DFT results

Within WC, KLaSe2 (R-3m) is found to have a CBM effective mass of 0.62 m_e.
Within r2SCAN+rVV10, rhombohedral La4Ti3O12(10-14) grown on orthorhombic Ta3N5(110) is found to have an interfacial work of separation of 1.68 J m⁻², a minimum atom–atom distance between film and substrate of 2.01 Å and a dipole-induced potential shift at the interface of -1.56 eV.
Within r2SCAN+rVV10, C12H12N2O5 (P-1) is found to have a C 2p orbital occupancy per atom of 2.7, an occupied C 2p band center relative to the valence band maximum of -5.14 eV, a H 1s orbital occupancy per atom of 0.6, an occupied H 1s band center relative to the valence band maximum of -6.05 eV, an O 2p orbital occupancy per atom of 4.4 and an occupied O 2p band center relative to the valence band maximum of -3.79 eV.
Within r2SCAN+rVV10, monoclinic ZrO2(11-1) grown on M'-GdTaO4(11-1) is found to have an interfacial work of separation of 2.27 J m⁻², a minimum atom–atom distance between film and substrate of 1.91 Å and a dipole-induced potential shift at the interface of 0.04 eV.
triclinic Al2C5Hf3NY (P1) was studied in PET-OMAD-S (machine-learned potential), where its atomic volume equals 12.1 Å³/atom.
rhombohedral AsLa2Te (R-3m) (ε_biax = -0.5% in the (11-20) plane) was studied in LDA (remark: without LO-TO splitting), where its highest Γ-point phonon frequency equals 185 cm-1.
Ag6NiF8 (R-3) was studied in r2SCAN+U, where its nearest-neighbour Ni–F distance equals 2.00 Å and its nearest-neighbour Ag–F distance equals 2.37 Å.
Within r²SCAN, tetragonal ordered In0.75Ga0.25N (I-42m) is found to have a lowest optical phonon frequency at Γ (imaginary shown as negative) of 129.5 cm-1, an average lattice thermal conductivity at room temperature of 62.11 W/mK, a κL perpendicular to c at room temperature of 63.51 W/mK, a lattice contribution to the c-axis thermal conductivity at room temperature of 59.31 W/mK and a mean κ_lat of the monoisotopic crystal at room temperature of 63.22 W/mK.
HfTa2Mn3 (P4/mmm) was studied in r²SCAN, where its formation enthalpy equals -0.08 eV/atom.
Within r2SCAN+rVV10, non-crystalline (In2O3)0.653(ZnO)0.182(ZrO2)0.165 (remark: a learned potential made the glass) is found to have a mean Born charge of In of 3.26 e, a mean Born charge of O of -2.21 e, a mean Born charge of Zn of 2.14 e and a mean Born charge of Zr of 4.95 e.
Within r2SCAN with HSE06 band edges, a magnesium vacancy defect (v_Mg) in tetragonal BeMgS2 (I-42d) is found to have a number of unpaired electrons (q = +2) of 0.00, a number of unpaired electrons (q = 0) of 0.00, a number of unpaired electrons (q = -1) of 1 and a number of unpaired electrons (q = -2) of 0.00.
monoclinic Br4Cl2RuTl2 (C2/m) (ε_biax = -2.25% in the (010) plane) was studied in r²SCAN, where its magnetic moment per atom equals 0.22 μB per atom.
Within r²SCAN, orthorhombic AgCaSb (Pnma) is found to have a B0 of 56 GPa.
Within r²SCAN, orthorhombic Cu8Hf3 (Pnma) is found to have a calculated SOC-corrected band gap of 0.00 eV.
tetragonal Ag4Sn3Sr2Zn (P-4m2) was studied in r²SCAN, where its N(EF) equals 0.44 per eV per atom.
Chlorine-site selenium (Se_Cl) (next to 3 K, 1 Rb and 2 Tl) in monoclinic Cl4K2RbTl (P2/m) (1 out of 16) was studied in HSE06, where its lattice constant a equals 7.939 Å, its length of lattice vector b equals 4.558 Å, its cell parameter along the c axis equals 7.969 Å, its mean dopant–neighbour distance over the 6 closest atoms equals 3.291 Å and its volumetric strain based on volume per atom equals 0.575 %.
tetragonal Co4CuNi2Pt (P4mm) was studied in MACE-MPA-0 (machine-learned potential), where its shear modulus (VRH average) equals 101.8 GPa, its aggregate Young's modulus Y (VRH) equals 260.7 GPa, its C11 equals 363.5 GPa, its C12 equals 84.17 GPa, its C13 equals 157.4 GPa and its C33 equals 260.6 GPa.
Within HSE06, tetragonal ordered Mg0.5Hg0.5Se (I-42d) (under uniaxial strain of -2% in the [001] direction) is found to have a calculated electronic band gap of 1.60 eV.
tetragonal AgCuNaPS4 (I-4) was studied in BEEF-vdW, where its atomic volume equals 21.4 Å³/atom.
Within r²SCAN, Ba2PdAg (P21/m) is found to have a ρλ along the worst axis of 25.5 ×10⁻¹⁶ Ω m².
tetragonal O9Pb3SnTi2 (P4/mmm) (P = 1.5 GPa) was studied in r²SCAN, where its lattice constant a equals 3.985 Å, its cell parameter along the c axis equals 11.90 Å, its density equals 8.613 g cm⁻³, its ⟨dNN⟩ equals 2.128 Å and its mean distance d_avg of the 6 nearest atoms from the Sn site equals 2.020 Å.
rhombohedral Br3IrTe6 (R-3c) was studied in phonons at Γ and the response to a field (r2SCAN+rVV10), where its zero-frequency dielectric constant ε(0) given to AMSET equals 23.1 and its effective polar phonon energy equals 14 meV.
Cs2CuRuCl6 (P-3m1) was studied in r2SCAN+rVV10, where its saturation magnetisation μ_0M_s equals 0.045 T and its Fermi-level spin polarization equals -100 %.
monoclinic GeSe6Sn5 (C2/m) was studied in r2SCAN+rVV10, where its L* equals 85, its a* coordinate in CIELAB color space equals -3, its b* value equals -2 and its CIE 1976 a,b chroma equals 3.
hexagonal BO9WY3 (P63) was studied in r²SCAN, where its root-mean-square displacement of yttrium along the c axis at 298 K equals 0.066 Å, its √⟨u_⊥c²⟩ of Y at 298 K equals 0.069 Å, its root-mean-square displacement of tungsten along the c axis at 298 K equals 0.056 Å, its √⟨u_⊥c²⟩ of W at 298 K equals 0.059 Å, its root-mean-square displacement of boron along the c axis at 298 K equals 0.075 Å and its √⟨u_⊥c²⟩ of B at 298 K equals 0.071 Å.
Within r2SCAN+U, Zn2TiWO6 (R3) is found to have a Néel temperature of 21 K, a T_ord (mean field) of 26 K, an asymptotic Curie temperature of -33 K, an energy width of the spin-wave spectrum of 7.6 meV, a maximum magnon velocity v_max of 5.3 km/s and a lowest magnon propagation speed of 2.7 km/s.
Within HSE06+SOC, orthorhombic Cd2SeTe2Zn (Cmc21) is found to have a S (undoped, 900 K) of -641 uV/K.
triclinic C8H18N2O12Se2V2 (P-1) was studied in r2SCAN+U+rVV10, where its absolute value of the nuclear quadrupole coupling constant of vanadium equals 4.25 MHz, its highest ν_NQR(V) equals 0.906 MHz, its principal EFG component Vzz at the Se site equals -34.4 ×10²¹ V/m² and its EFG asymmetry parameter η at the Se site equals 0.10.
Within r2SCAN+U, rhombohedral MnO6SnY2 (R3) (temperature: 300 K) is found to have a lattice thermal conductivity κL in the a direction of 7.5 W/mK, a lattice thermal conductivity along the b axis of 7.5 W/mK and a κL,c of 7.1 W/mK.
Within r2SCAN with HSE06 band edges, a hydrogen interstitial defect (H_i) in monoclinic Cu2HfSeTe2 (C2/m) (growth conditions most conducive to defect formation) is found to have a defect formation energy with EF halfway between the VBM and CBM of 1.87 eV.
Within r2SCAN and PBEsol+U, NiAsF (P21) (remark: signs depend on the cell's orientation) is found to have a piezoelectric charge constant (d14) of 0.2 pC/N, a piezoelectric charge constant (d16) of -0.4 pC/N, a piezoelectric charge constant (d21) of 4.2 pC/N, a piezoelectric charge constant (d22) of -5.1 pC/N, a piezoelectric charge constant (d23) of 1.0 pC/N and a piezoelectric charge constant (d25) of -4.4 pC/N.
Within r2SCAN+rVV10, orthorhombic CrGaTe3 (Pnma) is found to have a nearest-neighbour Ga–Te distance of 2.58 Å and a nearest-neighbour Cr–Te distance of 2.75 Å.